DFT results

Rb2BeSnTe4 [Fddd]; r2SCAN+rVV10; band center ε_5s − E_VBM of occupied Te states -10.32 eV; Te 5p orbital occupancy per atom 4.5; band center ε_5p − E_VBM of occupied Te states -1.76 eV
Gd2Ag2SeS3 [Cm]; DFT-r2SCAN; band center ε_4p − E_VBM of occupied Se states -2.48 eV; S 3p orbital occupancy per atom 4.8; band center ε_3p − E_VBM of occupied S states -2.87 eV
CsCuHfTeSe2 [P21/m]; r2SCAN+rVV10; band center ε_5s − E_VBM of occupied Te states -11.25 eV; Te 5p orbital occupancy per atom 4.7; band center ε_5p − E_VBM of occupied Te states -2.62 eV; Se 4p orbital occupancy per atom 4.8; band center ε_4p − E_VBM of occupied Se states -3.28 eV
PbMgCdBr6 [P-31c, No. 163]; r2SCAN+rVV10; band center ε_4p − E_VBM of occupied Br states -1.62 eV
Rb3Na2TlBi2 [P3m1, No. 156]; r2SCAN+rVV10; band center ε_6s − E_VBM of occupied Bi states -9.62 eV; Bi 6p orbital occupancy per atom 4.4; band center ε_6p − E_VBM of occupied Bi states -0.93 eV
K8SnP4 [Fd-3m, No. 227]; r2SCAN+rVV10; band center ε_3p − E_VBM of occupied P states -0.73 eV
K2TlCdCl5 [Immm, No. 71]; r2SCAN+rVV10; band center ε_4d − E_VBM of occupied Cd states -6.58 eV; Cl 3p orbital occupancy per atom 5.7; band center ε_3p − E_VBM of occupied Cl states -1.21 eV
Sr3SnTe4 [P4/mmm, No. 123]; r2SCAN+rVV10; band center ε_5p − E_VBM of occupied Te states -2.00 eV
Cs2Sn2Se5 [C2/c, No. 15]; r2SCAN+rVV10; band center ε_4p − E_VBM of occupied Se states -1.50 eV
Tl2OsBr2Cl4 [C2/m, No. 12]; r2SCAN+rVV10; band center ε_4p − E_VBM of occupied Br states -2.94 eV; Cl 3p orbital occupancy per atom 5.3; band center ε_3p − E_VBM of occupied Cl states -3.48 eV
In3CrCl6 [R-3c, No. 167]; r2SCAN+U+rVV10; band center ε_3p − E_VBM of occupied Cl states -3.07 eV
Tl2SrVCl6 [R-3]; r2SCAN+U+rVV10; band center ε_3p − E_VBM of occupied Cl states -3.42 eV
Tl2MgMnBr6 [P21/c, No. 14]; r2SCAN+U+rVV10; band center ε_4p − E_VBM of occupied Br states -1.86 eV
Cs3SbTe4 [I-43m, No. 217]; r2SCAN+rVV10; band center ε_5s − E_VBM of occupied Te states -9.66 eV; Te 5p orbital occupancy per atom 4.7; band center ε_5p − E_VBM of occupied Te states -0.91 eV
CsGdZnTe3 [Cmcm, No. 63]; r2SCAN+rVV10; band center ε_3d − E_VBM of occupied Zn states -6.88 eV; Te 5s orbital occupancy per atom 1.8; band center ε_5s − E_VBM of occupied Te states -10.51 eV; Te 5p orbital occupancy per atom 4.8; band center ε_5p − E_VBM of occupied Te states -1.81 eV
KCuPuTe3 [Cmcm, No. 63]; r2SCAN+rVV10; band center ε_5f − E_VBM of occupied Pu states -1.32 eV; Te 5s orbital occupancy per atom 1.7; band center ε_5s − E_VBM of occupied Te states -10.52 eV; Te 5p orbital occupancy per atom 4.5; band center ε_5p − E_VBM of occupied Te states -2.07 eV